β-Ga2O3 (C2/m), S on O's site next to Zr on Ga's site by HSE06 (remark: S_O–Zr_Ga(+5) may not be converged; the host may rearrange around S_O–Zr_Ga(+5)) => metastable transition level above valence band (+5/+4) 1.49 eV, metastable transition level below conduction band (+5/+4) 2.69 eV